| Crystal | Symmetry | System | Method | Remark | Midgap formation energy [eV] |
|---|---|---|---|---|---|
| tetragonal AgCd2AlO4 | No. 121 | antisite Ag on the Cd sublattice, in equilibrium with the competing phases the host would decompose into | r2SCAN with HSE06 band edges | further charges may be stable | 1.44 |
| tetragonal Zn3P2S8 | No. 118 | H in an interstitial position, in the growth regime where the defect forms most readily | r2SCAN with HSE06 band edges | - | 1.48 |